{"compound": "PaPuCl5", "space_group": "P2_1/m", "method": "r2SCAN+rVV10", "electron effective mass m* [mₑ]": 25.00}
{"compound": "Ag2BiInS4", "space_group": "Pmn2_1", "method": "r2SCAN+rVV10", "electron effective mass m* [mₑ]": 0.48}
{"compound": "Rb2Cd2PdBr8", "space_group": "C2/m", "method": "r2SCAN+rVV10", "electron effective mass m* [mₑ]": 2.60}
{"compound": "C18H16S2", "space_group": "P2_1/c", "method": "optB88-vdW", "electron effective mass m* [mₑ]": 2.70}
{"compound": "VSBr", "space_group": "P2_1/m", "method": "r2SCAN+rVV10", "electron effective mass m* [mₑ]": 4.10}
{"compound": "CaB2O3F2", "space_group": "P31m", "system": "on the lattice of SrB2O3F2", "method": "r²SCAN", "electron effective mass m* [mₑ]": 0.62}
{"compound": "K2InBiCl6", "space_group": "R3", "method": "r²SCAN", "electron effective mass m* [mₑ]": 0.97}
{"compound": "CaCdOS", "space_group": "P63mc", "system": "+0.5% uniaxial strain along [0001]", "method": "PBEsol", "electron effective mass m* [mₑ]": 0.25}
{"compound": "Li4NiPdO6", "space_group": "C2", "method": "r2SCAN+U", "electron effective mass m* [mₑ]": 1.80}
{"compound": "Zr2Mo3WO16", "space_group": "P1", "system": "+0.5% biaxial strain in the (001) plane", "method": "PBEsol", "electron effective mass m* [mₑ]": 1.84}
{"compound": "C3H4BN2Cl3", "space_group": "P-1", "method": "r2SCAN+rVV10", "electron effective mass m* [mₑ]": 3.30}
{"compound": "germanium diiodide", "space_group": "P6_3mc", "system": "on the lattice of GeAt2", "method": "HSE06", "electron effective mass m* [mₑ]": 0.31}
{"compound": "usovite (Ba2CaMgAl2F14)", "method": "r²SCAN", "electron effective mass m* [mₑ]": 0.53}
{"compound": "Na2CeCu2S4", "space_group": "C2/m", "method": "r²SCAN", "electron effective mass m* [mₑ]": 22.00}
{"compound": "C6H7N5O4S", "space_group": "P-1", "method": "r2SCAN+rVV10", "electron effective mass m* [mₑ]": 9.50}
{"compound": "RbLiS", "space_group": "P4/nmm", "method": "r²SCAN", "electron effective mass m* [mₑ]": 0.36}